{"formula": "orthorhombic Ta₂CSi", "sg": "No. 25", "case": "at the lattice parameters of W₂CSi", "xc": "r²SCAN", "mean distance to the nearest neighbour [Å]": 2.286, "mean distance from the Ta site to its first shell of neighbours [Å]": 2.196}
{"formula": "TiP-type zirconium monoarsenide", "case": "+3.6% biaxial strain in (0001), no Poisson relaxation", "xc": "GGA-PBEsol", "mean distance to the nearest neighbour [Å]": 2.740, "shortest distance from Zr to its first shell of neighbours [Å]": 2.706, "longest distance from Zr to its first shell of neighbours [Å]": 2.843}
{"formula": "orthorhombic Zn₂Mg₃O₅ (001) surface", "sg": "No. 71", "case": "7.5 Å thick film", "xc": "GGA-PBEsol", "mean distance to the nearest neighbour [Å]": 2.048, "distance between the film's outermost nuclei [Å]": 5.991, "shortest distance between two atoms [Å]": 2.005}
{"formula": "TaC", "case": "(001) film, about 9 Å thick, with Ti for the outermost Ta", "xc": "GGA-PBEsol", "mean distance to the nearest neighbour [Å]": 2.119, "height between the outermost atoms [Å]": 6.584, "distance from a replaced site to the nearest atom of the rest of the film [Å]": 2.056}
{"formula": "germanium monoarsenide (GeAs)", "case": "two-dimensional crystal", "xc": "GGA-PBE", "mean distance to the nearest neighbour [Å]": 2.480, "height between the outermost atoms [Å]": 5.096, "lattice constant a [Å]": 3.819, "lattice constant b [Å]": 22.20, "mean distance from As to its 3 nearest neighbours [Å]": 2.489}
{"formula": "tetragonal mercury selenogallate (HgGa₂Se₄)", "sg": "No. 82", "case": "at the lattice parameters of HgGa₂S₄", "xc": "GGA-PBEsol", "mean distance to the nearest neighbour [Å]": 2.401, "mean distance from the Se site to its 3 nearest neighbours [Å]": 2.446}
{"formula": "orthorhombic HAlO₂", "sg": "No. 31", "case": "+3% biaxial strain in (001), no Poisson relaxation", "xc": "GGA-PBEsol", "mean distance to the nearest neighbour [Å]": 1.374, "shortest distance from Al to its first shell of neighbours [Å]": 1.884, "longest distance from Al to its first shell of neighbours [Å]": 2.044}
{"formula": "cubic elemental potassium (K)", "sg": "No. 229", "case": "-2.4% biaxial strain in (110), no Poisson relaxation", "xc": "GGA-PBEsol", "mean distance to the nearest neighbour [Å]": 4.410, "shortest distance from K to its first shell of neighbours [Å]": 4.410, "longest distance from K to its first shell of neighbours [Å]": 4.482}
{"formula": "θ-Al2O3", "sg": "C2/m", "case": "(100) surface, 11.6 Å film", "xc": "GGA-PBE", "mean distance to the nearest neighbour [Å]": 1.800, "distance between the film's outermost nuclei [Å]": 9.708, "shortest distance between two atoms [Å]": 1.763}
{"formula": "NiGa2", "sg": "P-3m1", "case": "on the lattice of NiAl2", "xc": "GGA-PBEsol", "mean distance to the nearest neighbour [Å]": 2.453, "mean distance from the Ga site to its 3 nearest neighbours [Å]": 2.453}
{"formula": "B20 AlPt (001) surface", "case": "9.8 Å thick film", "xc": "GGA-PBE", "mean distance to the nearest neighbour [Å]": 2.560, "distance between the film's outermost nuclei [Å]": 8.071, "shortest distance between two atoms [Å]": 2.522}
{"formula": "tetragonal Ni₂LaSi₂", "sg": "No. 139", "case": "at the lattice parameters of LaNi₂P₂", "xc": "GGA-PBEsol", "mean distance to the nearest neighbour [Å]": 2.439, "mean distance from the Si site to its 5 nearest neighbours [Å]": 2.323}